Calculations on melt-quenched amorphous SiC₀.₃₆₇N₀.₃ (mass density 2.381 g cm⁻³) with r2SCAN with HSE06's shift (remark: a learned potential made the glass; this method failed a lab check: refractive index) yield a n (λ = 633 nm) of 3.178.
With r2SCAN with HSE06's shift, we obtain for amorphous Zn65In30Ga5 oxide (remark: a learned potential made the glass) a n (λ = 633 nm) of 2.112.
Calculations on melt-quenched amorphous ITO (Sn:In = 68:32) with r2SCAN with HSE06's shift (remark: a learned potential made the glass) yield a n (λ = 633 nm) of 2.096.